r2SCAN meta-GGA predicts that CaTi3N4 (R-3m) has a unit cell volume (hexagonal axes, 24 atoms) of 250.1 Å³.
PET-OMAD-S (machine-learned potential) gives MgPb4SSe4 (R3m) a volume of the conventional unit cell (hexagonal axes, 30 atoms) of 1018 Å³ and a volume per atom of 33.94 Å³.
r2SCAN meta-GGA predicts that BaFe3Si3 (P6_3/m) has a unit cell volume (Z = 2) of 286.7 Å³ and a volume per atom of 20.48 Å³.
PET-OMat-S (machine-learned potential) predicts that SrCaZrTiO6 (P4/n) has a unit cell volume (20 atoms) of 256.6 Å³.
HSE06 hybrid DFT gives NaAg3HfS4 (Imm2) a unit cell volume (36 atoms) of 977.7 Å³.
r2SCAN+rVV10 gives C38P7Sr14 (P-3) a cell volume V of 894.4 Å³ and a number of formula units Z of 1.
r2SCAN+rVV10 predicts that BiPtRa (P-6m2) has a volume of the conventional unit cell of 97.29 Å³ and a number of atoms in the cell of 3.
DFT (PBEsol) gives TiW3 (Ama2) a conventional cell volume (16 atoms) of 251.6 Å³.